Calculated properties

r²SCAN+U predicts that Ga2V2O7 (space group C2/c, #15) (T = 300 K) has a frequency at 50% cumulative lattice thermal conductivity for 100 nm grains of 78 cm⁻¹ and a frequency at 90% cumulative lattice thermal conductivity for 100 nm grains of 320 cm⁻¹.

r²SCAN+rVV10 gives a substitutional germanium impurity at the phosphorus site (site 1 of 6) in In4Ga3P6As (space group R3m, #160) (substitution level 1/18) (remark: doubtful: the moment doesn't fit the electron count, so bands are partly filled on this k-mesh) a computed width of the largest electronic gap close to E_F of 0.524 eV and a computed energy gap between occupied and unoccupied states of 0.000 eV.